First-principles data

- Ti7IrSi8 in Pm: MACE-MPA-0 (machine-learned potential) unit-cell volume 232.5 Å³, number of atoms in the cell 16
- ZrTiN2H2 in P4mm: r2SCAN meta-GGA unit cell volume 63.68 Å³, number of atoms in the cell 6
- Sb2InSn in P4/mmm: PET-OMAD-S (machine-learned potential) unit cell volume (4 atoms) 111.0 Å³
- BaGeF6 in R-3: optPBE-vdW volume of the conventional unit cell (hexagonal axes) 372.3 Å³, number of atoms in the cell 24, volume per atom 15.51 Å³
- GeSiAs2O in Cc: DFT (PBEsol) volume of the conventional unit cell 407.6 Å³, number of atoms in the cell 20
- Pd12Sn3Sb in Fmm2: DFT (PBEsol) unit cell volume (64 atoms) 1005 Å³, volume per atom 15.71 Å³
- FeNiCdPb in P4mm: DFT (PBEsol) volume of the unit cell 65.40 Å³, number of atoms in the cell 4, volume per atom 16.35 Å³
- Nb2MoW in Ama2: DFT (PBEsol) volume of the unit cell 267.8 Å³, number of formula units Z 4, volume per atom 16.74 Å³